Computed values

PBE+U run on ordered Hf₀.₅Ti₀.₅O₂ (I4̄m2) finished: volume of the conventional unit cell (12 atoms) = 158.4 Å³
PBE run on tantalum monoboride (Fm3̄m) finished: cell volume V = 97.32 Å³, number of formula units Z = 4
PBEsol run on CrSc₂N₂O₂ (P6̄m2) finished: cell volume = 76.26 Å³, number of formula units Z = 1, volume per atom = 10.89 Å³
PBE run on Ga3Al2As5 (R3m) finished: unit cell volume (hexagonal axes) = 714.7 Å³, number of formula units Z = 3, volume per atom = 23.82 Å³
HSE06+D3 run on chalcopyrite CuInSe2 (I-42d) finished: cell volume V = 380.0 Å³, number of atoms in the cell = 16, volume per atom = 23.75 Å³
PET-OMat-S+D3(BJ) (machine-learned potential) run on Sn2Cd2Se3Te (C2/m) finished: conventional cell volume = 412.5 Å³, number of formula units Z = 2
PBE run on TaVC₂ (P4/mmm) finished: unit cell volume (4 atoms) = 41.20 Å³
r2SCAN run on full-Heusler ZrFe₂Si finished: unit cell volume = 204.5 Å³, number of atoms in the cell = 16
PBEsol run on Ba4Ta2O9 (P63/m) finished: unit cell volume = 525.5 Å³, number of formula units Z = 2
r2SCAN+U run on chromium antimonate (P2₁2₁2) finished: unit cell volume (Z = 2) = 127.7 Å³
r2SCAN+U+rVV10 run on MnBF₅ (Cmc2₁) finished: unit cell volume = 376.3 Å³, number of formula units Z = 4
PBEsol run on perovskite BaZrS3 (Pnma) finished: volume of the conventional unit cell (Z = 4) = 485.2 Å³, volume per atom = 24.26 Å³
MACE-MPA-0 (machine-learned potential) run on BaPbTi2O6 (P4mm) finished: cell volume V = 133.6 Å³, number of atoms in the cell = 10
PBEsol run on ordered Ge₀.₂Si₀.₈C (Imm2) finished: volume of the conventional unit cell = 212.7 Å³, number of atoms in the cell = 20
EAM (force field) run on L10 titanium aluminide finished: unit cell volume (Z = 1) = 33.46 Å³
MACE-MPA-0 (machine-learned potential) run on Hf₂BC₃ (Imm2) finished: cell volume (Z = 2) = 109.9 Å³
r2SCAN run on ordered Al₂As₀.₅Sb₀.₅Bi (P2/m) finished: conventional cell volume (8 atoms) = 187.4 Å³, volume per atom = 23.43 Å³
rMS-RPBEl run on Ni3B (R-3c) finished: cell volume (hexagonal axes, Z = 6) = 237.3 Å³
PBEsol run on CaC2-type potassium superoxide finished: unit-cell volume (Z = 2) = 98.04 Å³
PBEsol run on Heusler InCu₂Ho finished: volume of the conventional unit cell = 279.2 Å³, number of atoms in the cell = 16
HSE06 run on RuMoNbC (P6̄m2) finished: cell volume V = 104.5 Å³, number of atoms in the cell = 8
r2SCAN run on Ga₂TeS₂ (I4₁md) finished: cell volume V (Z = 4) = 521.2 Å³
optB86b-vdW run on WGe2 (I4/mmm) finished: unit cell volume (6 atoms) = 91.18 Å³
r2SCAN+SOC run on Ag₂LaSrGe₂ (P3̄m1) finished: volume of the conventional unit cell (6 atoms) = 150.0 Å³
r2SCAN run on Tl3SbS3 (R3m) finished: conventional cell volume (hexagonal axes, 21 atoms) = 609.6 Å³
PET-OMAD-S (machine-learned potential) run on SnPbSSe (Pmm2) (remark: doubtful) finished: conventional cell volume = 104.3 Å³, number of atoms in the cell = 4
r2SCAN+U run on VTi₂ScO₆ (P1) finished: unit-cell volume (Z = 1) = 108.7 Å³, volume per atom = 10.87 Å³
rVV10 run on CH₈N₄O₄Te (P1̄) finished: volume of the conventional unit cell (Z = 2) = 343.3 Å³, volume per atom = 9.536 Å³
r2SCAN run on α-bismuth finished: volume of the unit cell (hexagonal axes, 6 atoms) = 220.2 Å³, volume per atom = 36.70 Å³
PBEsol run on SnSr₂Se₅ (P2₁2₁2) finished: unit cell volume = 1683 Å³, number of atoms in the cell = 64
r2SCAN run on AcS (Fm3̄m) finished: cell volume V (8 atoms) = 226.9 Å³
r2SCAN+rVV10 run on VAlHg₄Rb₈Si₂Te₁₆ (P4̄2m) finished: volume of the unit cell (Z = 1) = 1104 Å³